{"compound": "Bi3Al5O12", "space_group": "Ia-3d", "system": "Cr on Bi's site", "method": "r2SCAN, against HSE06's band edges", "acceptor level position above Ev [eV]": 2.59}
{"compound": "In2AlP3", "space_group": "I-4m2", "system": "Sr on In's site", "method": "r2SCAN, against HSE06's band edges", "acceptor level position above Ev [eV]": 0.49, "distance of the deepest charge transition level from the closer band edge [eV]": 0.49}
{"compound": "Li2Y14IrO14I18Cl", "space_group": "P-1", "system": "Ca on Y's site", "method": "r2SCAN, against HSE06's band edges", "acceptor level position above Ev [eV]": 0.50, "distance of the deepest charge transition level from the closer band edge [eV]": 0.50, "photon energy at the acceptor emission maximum [eV]": 1.31, "classical capture barrier [eV]": 1.24}
{"compound": "lead(IV) sulfide", "space_group": "I4/mcm", "system": "Asᵢ defect", "method": "a hydrogen-like model (on r2SCAN's band mass)", "remark": "a hydrogen-like estimate", "acceptor level position above Ev [eV]": 0.00, "distance of the deepest charge transition level from the closer band edge [eV]": 0.00}
{"compound": "sulvanite Cu3VS4", "space_group": "P-43m", "system": "Cu vacancy", "method": "r2SCAN, against HSE06's band edges", "acceptor level position above Ev [eV]": 0.09, "distance of the deepest charge transition level from the closer band edge [eV]": 0.09}
{"compound": "Ti2Sn3O10", "space_group": "Cmm2", "system": "Sc on Ti's site", "method": "r2SCAN, against HSE06's band edges", "acceptor level position above Ev [eV]": 0.59, "distance of the deepest charge transition level from the closer band edge [eV]": 0.59}
{"compound": "CsAlSi₄Te₁₀", "space_group": "I4̄", "system": "B_Si defect", "method": "r2SCAN, against HSE06's band edges", "acceptor level position above Ev [eV]": 1.01, "distance of the deepest charge transition level from the closer band edge [eV]": 1.01}
{"compound": "ordered Mg₀.₅Zn₀.₅SnAs₂", "space_group": "I4̄", "system": "Cr_Sn defect", "method": "r2SCAN+rVV10, against HSE06's band edges", "acceptor level position above Ev [eV]": 0.60, "distance of the deepest charge transition level from the closer band edge [eV]": 0.38, "defect emission peak energy [eV]": 0.44, "classical capture barrier [eV]": 0.30}
{"compound": "ordered Cd₀.₈₇₅Zn₀.₁₂₅Te", "space_group": "F4̄3m", "system": "Ag_Zn defect", "method": "r2SCAN+rVV10, against HSE06's band edges", "acceptor level position above Ev [eV]": 0.17, "distance of the deepest charge transition level from the closer band edge [eV]": 0.17, "defect emission peak energy [eV]": 1.38, "classical capture barrier [eV]": 8.61}
{"compound": "ordered BeTe₀.₂₅Se₀.₇₅", "space_group": "P3m1", "system": "Hᵢ defect", "method": "a hydrogen-like model (on r2SCAN+rVV10's band mass)", "remark": "a hydrogen-like estimate", "acceptor level position above Ev [eV]": 0.13, "distance of the deepest charge transition level from the closer band edge [eV]": 0.13}
{"compound": "Ra4GeSiS8", "space_group": "Pmc21", "system": "Rb on Ra's site", "method": "r2SCAN+rVV10, against HSE06's band edges", "acceptor level position above Ev [eV]": 0.72, "distance of the deepest charge transition level from the closer band edge [eV]": 0.72, "defect emission peak energy [eV]": 2.09, "classical capture barrier [eV]": 1.29}
{"compound": "beta-copper(I) iodide", "space_group": "P3̄m1", "system": "Te_I defect", "method": "r2SCAN+rVV10, against HSE06's band edges", "acceptor level position above Ev [eV]": 1.23, "distance of the deepest charge transition level from the closer band edge [eV]": 1.23, "photon energy at the acceptor emission maximum [eV]": 1.58, "classical capture barrier [eV]": 4.52}